Crystal & Space group & Theory & Remark & Total magnetic moment [μB per formula unit] \\
\hline
Sr$_{15}$Cu$_8$PdO$_{24}$ & C2 & r2SCAN+U & the magnetic order is undecided & 2.00 \\
Lu$_3$In$_3$SiF$_{22}$ & R-3 & r²SCAN & - & 0.00 \\
Y$_5$Ir$_3$ & P6$_3$/mcm & r²SCAN & - & 0.00 \\
Zn$_2$(NH$_2$)F$_3$ & P2$_1$ & HSE06 & - & 0.00 \\
Ba$_2$AsCl & R-3m & r2SCAN+rVV10 & - & 0.00 \\
Rb$_2$PdP$_2$ & Cmcm & r²SCAN & - & 0.00 \\
Ca$_3$FeRhO$_6$ & R-3c & r2SCAN+U & - & 0.00 \\
Cu3In & P63/mmc & r2SCAN+rVV10 & - & 0.00 \\
Ti3MoAl2 & I4/mmm & r²SCAN & - & 0.00 \\
CoNi$_5$ & P4/mmm & LDA & - & 4.62 \\
SiSe & Cmc2$_1$ & r2SCANh & - & 0.00 \\
Cs$_{16}$NaAg$_7$Nd$_8$Br$_{48}$ & Fm-3m & HSEsol & 4f moments left out & 0.00 \\